Computed values

Within hybrid DFT (HSE06), KLiNbBr6 in C2/c is found to have a calculated band gap of 1.46 eV.
ScTi2V in P4/mmm was studied in DFT (r2SCAN), where its colour CIELAB (L*) equals 76, its colour CIELAB (a*) equals 1, its colour CIELAB (b*) equals -1 and its colour CIELAB (C*) equals 1.
Within hybrid DFT (HSE06), Sr2UPuN4 in P2/m is found to have a calculated band gap of 0.33 eV.
Within DFT (r2SCAN), Cu5Al in C2/m is found to have a calculated band gap of 0.00 eV.
LaCu2Sn2 in P4/nmm was studied in DFT (r2SCAN), where its states at Fermi level with spin-orbit coupling equals 0.36 per eV per atom.
Within HSE06 + spin-orbit coupling, negative charge carriers (e⁻) in YAg3S3 in R-3 is found to have a Seebeck coefficient at 300 K (doping 1e+18 per cm³) of -368 μV/K, a Seebeck coefficient at 300 K (doping 1e+19 per cm³) of -183 μV/K, a Seebeck coefficient at 300 K (doping 1e+20 per cm³) of -66 μV/K and a Seebeck coefficient at 300 K (doping 1e+21 per cm³) of -67 μV/K.
Within r2SCAN+rVV10, B20 PdGa(100) on bcc W(100) is found to have a work of separation of 4.08 J/m², a shortest distance across of 2.59 Å and a contact potential of 0.278 eV.
Within DFT (r2SCAN), BiMg2O4 in C2/m is found to have a reflectance (450 nm) of 15 %, a reflectance (550 nm) of 16 %, a reflectance (633 nm) of 12 % and a reflectance (650 nm) of 11 %.
LiSnVCl6 in P-31c was studied in r2SCAN+U, where its sizes of spin moments (with spin-orbit coupling, V) equals 1.76 μB.
Within r2SCAN+rVV10, ZrSnF6 in Cmme is found to have an exfoliation energy of 23.8 meV/Å², an exfoliation energy of 63 meV/atom and an exfoliation energy without relaxing the layer of 42.3 meV/Å².
Within DFT (r2SCAN), Y2CuZn in P4/mmm (remark: metallic, and in good metals electrons carry most of the heat) is found to have a bulk over shear modulus of 1.97, a longitudinal sound speed of 4.45 km/s, a transverse sound speed of 2.45 km/s, a mean sound speed of 2.73 km/s, a Debye temperature of 291 K and a minimum lattice thermal conductivity of 0.67 W/(m K).
Within rSCAN, MgZnTe2O8 in P2 (on the lattice of MgZnW2O8) is found to have a calculated band gap of 1.98 eV.
Y4Fe3CoB4 in P-4m2 was studied in DFT (r2SCAN), where its density equals 5.45 g/cm³, its energy above competing phases equals 38 meV/atom, its cohesive energy equals 5.33 eV/atom and its states at Fermi level equals 0.60 per eV per atom.
Sc5Mg2Pd2Pt in P4/mbm was studied in DFT (r2SCAN), where its quadrupole coupling size (Pd) equals 134 MHz and its highest NQR line (Pd) equals 35.5 MHz.
amorphous Hf69Sc16Ti15 oxide was studied in r2SCAN+rVV10 (remark: a learned potential made the glass), where its harmonic heat capacity (100 K) equals 0.130 J/(g K), its harmonic heat capacity (150 K) equals 0.199 J/(g K), its harmonic heat capacity (200 K) equals 0.254 J/(g K), its harmonic heat capacity (250 K) equals 0.295 J/(g K), its harmonic heat capacity (300 K) equals 0.325 J/(g K) and its harmonic heat capacity (400 K) equals 0.364 J/(g K).
Tl2Ce2NpS6 in C2/m was studied in r2SCAN+rVV10, where its electron effective mass equals 13.00 m_e.
Within DFT (r2SCAN), Cs2ZnH4 in Pnma is found to have an energy above hull of 0.0 meV/atom, a cohesive energy of 2.08 eV/atom and a density of 3.72 g/cm³.
CsCl-type LaCd in Pm-3m was studied in DFT (r2SCAN), where its log moment slope with log volume equals -0.15 and its hydrostatic bulk modulus equals 46.3 GPa.
Within r2SCAN+rVV10, La2CuInSe4 in Cmcm is found to have a distance to the next valence band of 0.00 eV.
Ca3B2N4 in Pnnm was studied in DFT (r2SCAN), where its bulk over shear modulus equals 1.97, its longitudinal sound speed equals 7.87 km/s, its transverse sound speed equals 4.33 km/s, its mean sound speed equals 4.83 km/s, its Debye temperature equals 590 K and its minimum lattice thermal conductivity equals 1.5 W/(m K).
Within r2SCAN+rVV10, Sr2Ag2BiAs in P-6m2 is found to have a permittivity at 633 nm (ε1) of 19 and a permittivity at 633 nm (ε2) of 7.4.
Within DFT (r2SCAN), CaCu2SiS4 in I-42m is found to have a static dielectric constant of 9.9.
Within hybrid DFT (HSE06), Ag2CdSiTe3Se in Cm is found to have a calculated least direct gap of 1.14 eV.
Within DFT (r2SCAN), ZrRu3B in Pm-3m is found to have a permittivity at 633 nm (ε1) of 17 and a permittivity at 633 nm (ε2) of 13.
the aluminum orthoarsenate(01-12) surface in P3_121 (terminated by O over O) was studied in DFT (r2SCAN), where its outer atoms move out from slab middle (O) equals -1.02 Å.
Mg2PSe in Cmmm was studied in DFT (r2SCAN), where its shear modulus equals 31.9 GPa, its Young's modulus equals 81.1 GPa, its Poisson ratio equals 0.27, its density equals 3.10 g/cm³, its hydrostatic bulk modulus equals 58.9 GPa and its universal anisotropy index equals 0.47.
Within r2SCAN with HSE06's shift, amorphous Si67C22N11 at 2.581 g/cm³ (remark: a learned potential made the glass; this method failed a lab check: refractive index) is found to have a refractive index at 633 nm of 3.478.
ordered SnSe1.5S0.5 in P-1 was studied in r2SCAN + spin-orbit coupling (remark: The undoped crystal's own electrons and holes change the coefficient by 10 μV/K or more up to 10¹⁸ per cm³ at 600 K and up to 10¹⁹ at 900 K, and the second set's often at heavier doping and lower temperature too. Those values, of which some even have their sign reversed, hang on the gap, and on giving electrons and holes the same relaxation time. r2SCAN usually makes a gap too narrow. HSE06 gives these bands a gap of 1.06 eV), where its undoped carriers of each sign (600 K) equals 1.9e+17 per cm³ and its undoped carriers of each sign (900 K) equals 3.7e+18 per cm³.
SrCu2F8 in C2/m was studied in r2SCAN+rVV10, where its bulk over shear modulus equals 2.75, its longitudinal sound speed equals 3.10 km/s, its transverse sound speed equals 1.53 km/s, its mean sound speed equals 1.72 km/s, its Debye temperature equals 214 K and its minimum lattice thermal conductivity equals 0.60 W/(m K).
Within DFT (r2SCAN), the TbMnSi(103) surface in P4/nmm (terminated by Si over Tb, Mn and Si) is found to have an outer atoms move out from slab middle (Si) of -0.21 Å.
The (111) surface of C3S2 in Cmce was studied in r2SCAN+rVV10, where its surface energy equals 0.11 J/m2.
Within DFT (r2SCAN), the (001) surface of LaNiPdSi2 in I-4m2 (ending in half a plane of La over Si) is found to have a work function of 2.00 eV.